Calculated properties

crystal	space group	system	method	remark	result
KInSb4	C2	temperature: 300	Boltzmann equation in PET-MAD, on a structure that the potential relaxed and DFT didn't	-	mean lattice thermal conductivity κL at 300 K (BTE, machine learning potential) 0.66 W m-1 K-1; lattice thermal conductivity along the most conductive direction at 300 K from the Boltzmann transport equation with a machine-learned potential 1.06 W m-1 K-1; smallest eigenvalue of κ_lat (ML potential, phonon BTE, T = 300 K) 0.30 W m-1 K-1; ratio of maximum to minimum directional lattice thermal conductivity at 300 K from the Boltzmann transport equation with a machine learning interatomic potential 3.50; average isotopically pure lattice thermal conductivity at 300 K (BTE, machine-learning potential) 0.66 W m-1 K-1; average fractional linewidth Γ/ω at T = 300 K from the phonon BTE with an ML potential 3.30 %
Y3Cu3O8	P6_3	temperature: 300	Boltzmann equation in PET-OMat, on a structure that the potential relaxed and DFT didn't	-	mean lattice thermal conductivity κL at 300 K (BTE, machine learning potential) 3.32 W m-1 K-1; lattice thermal conductivity along the most conductive direction at 300 K from the Boltzmann transport equation with a machine-learned potential 3.85 W m-1 K-1; smallest eigenvalue of κ_lat (ML potential, phonon BTE, T = 300 K) 3.06 W m-1 K-1; ratio of maximum to minimum directional lattice thermal conductivity at 300 K from the Boltzmann transport equation with a machine learning interatomic potential 1.26; average isotopically pure lattice thermal conductivity at 300 K (BTE, machine-learning potential) 3.34 W m-1 K-1; average fractional linewidth Γ/ω at T = 300 K from the phonon BTE with an ML potential 3.60 %
ZrTiRu4Sn2	P4/mmm	temperature: 300	Boltzmann equation in PET-MAD, on a structure that the potential relaxed and DFT didn't	-	mean lattice thermal conductivity κL at 300 K (BTE, machine learning potential) 20.68 W m-1 K-1; lattice thermal conductivity along the most conductive direction at 300 K from the Boltzmann transport equation with a machine-learned potential 21.02 W m-1 K-1; smallest eigenvalue of κ_lat (ML potential, phonon BTE, T = 300 K) 19.99 W m-1 K-1; ratio of maximum to minimum directional lattice thermal conductivity at 300 K from the Boltzmann transport equation with a machine learning interatomic potential 1.05; average isotopically pure lattice thermal conductivity at 300 K (BTE, machine-learning potential) 26.36 W m-1 K-1; average fractional linewidth Γ/ω at T = 300 K from the phonon BTE with an ML potential 0.20 %
Cs4VSe4	P-43n	temperature: 300	Boltzmann equation in PET-OMat, on a structure that the potential relaxed and DFT didn't	without scattering by spins	mean lattice thermal conductivity κL at 300 K (BTE, machine learning potential) 0.32 W m-1 K-1; lattice thermal conductivity along the most conductive direction at 300 K from the Boltzmann transport equation with a machine-learned potential 0.32 W m-1 K-1; smallest eigenvalue of κ_lat (ML potential, phonon BTE, T = 300 K) 0.32 W m-1 K-1; ratio of maximum to minimum directional lattice thermal conductivity at 300 K from the Boltzmann transport equation with a machine learning interatomic potential 1.00; average isotopically pure lattice thermal conductivity at 300 K (BTE, machine-learning potential) 0.34 W m-1 K-1; MLIP lattice thermal conductivity in the a direction at 300 K from the phonon BTE 0.32 W m-1 K-1
sodium cuprate(III)	C2/m	temperature: 300, grain: 50	Boltzmann equation in PET-MAD, on a structure that the potential relaxed and DFT didn't	-	mean lattice thermal conductivity κL at 300 K (BTE, machine learning potential) 16.89 W m-1 K-1; lattice thermal conductivity along the most conductive direction at 300 K from the Boltzmann transport equation with a machine-learned potential 35.14 W m-1 K-1; smallest eigenvalue of κ_lat (ML potential, phonon BTE, T = 300 K) 5.76 W m-1 K-1; ratio of maximum to minimum directional lattice thermal conductivity at 300 K from the Boltzmann transport equation with a machine learning interatomic potential 6.10; average isotopically pure lattice thermal conductivity at 300 K (BTE, machine-learning potential) 17.03 W m-1 K-1; average fractional linewidth Γ/ω at T = 300 K from the phonon BTE with an ML potential 2.06 %
Zn3BeSe4	I-42m	temperature: 300	Boltzmann equation in PET-MAD, on a structure that the potential relaxed and DFT didn't	-	mean lattice thermal conductivity κL at 300 K (BTE, machine learning potential) 16.54 W m-1 K-1; lattice thermal conductivity along the most conductive direction at 300 K from the Boltzmann transport equation with a machine-learned potential 17.06 W m-1 K-1; smallest eigenvalue of κ_lat (ML potential, phonon BTE, T = 300 K) 15.51 W m-1 K-1; ratio of maximum to minimum directional lattice thermal conductivity at 300 K from the Boltzmann transport equation with a machine learning interatomic potential 1.10; average isotopically pure lattice thermal conductivity at 300 K (BTE, machine-learning potential) 17.72 W m-1 K-1; average fractional linewidth Γ/ω at T = 300 K from the phonon BTE with an ML potential 0.63 %